1. Ho2O3 (P-3m1): MACE-MPA-0+D3(BJ) (machine-learned potential) (remark: not the ground state) unit cell volume (5 atoms) 65.73 Å³
2. Mg2InN (R-3m): DFT-r2SCAN unit cell volume (hexagonal axes, Z = 3) 203.4 Å³, volume per atom 16.95 Å³
3. HgBaO2 (#166): DFT-PBE unit cell volume (hexagonal axes, 12 atoms) 296.8 Å³
4. Al8MgY3 (#160): DFT-r2SCAN unit cell volume (hexagonal axes, 36 atoms) 712.1 Å³
5. Pd2BaSi (#59): DFT-PBEsol unit cell volume 177.7 Å³, number of formula units Z 2
6. L12 Al3Sc: DFT-r2SCAN unit cell volume 68.12 Å³, number of formula units Z 1
7. NbTi3Si2Ge2 (Pm): DFT-PBEsol unit cell volume 121.8 Å³, number of atoms in the cell 8
8. TiNi2Al (Fm-3m): MEAM (force field) unit cell volume (16 atoms) 195.2 Å³